Within r²SCAN+U, orthorhombic yttrium bismuth iron oxide (Y2BiFeO7) in Imma is found to have an elastic constant (C44) of 71.0 GPa, an elastic constant (C55) of 95.9 GPa and an elastic constant (C66) of 100 GPa.

MoZn3 in Cmmm was studied in r2SCAN, where its states at the Fermi level per eV per atom of its element (Mo 4d) equals 0.34 and its states at the Fermi level per eV per atom of its element (Zn 3d) equals 0.005.

tetragonal Ag2BInO4 in I-4 was studied in SevenNet-0 (machine-learned potential) (remark: doubtful: the cell is unstable against strain in DFT), where its elastic constant C44 equals 5.62 GPa, its Poisson's ratio (Hill average) equals 0.459, its longitudinal speed of sound in a polycrystal equals 4.511 km/s, its transverse speed of sound in a polycrystal equals 1.236 km/s and its elastic Debye temperature equals 178.5 K.

hexagonal intermetallic BaPt3Ga2 in P6/mmm was studied in PBEsol (remark: doubtful), where its density of states within about 0.2 eV of the Fermi level equals 0.278 states/eV per atom.